crystal & symmetry & method & remark & volume of the unit cell [Å³] & number of formula units Z \\
\hline
V₃S₂ & I4/mmm, #139 & HSE06+D3(BJ) & doubtful: it relaxed to a cell whose proportions differ from the given one's by over 8% & 127.2 & 2 \\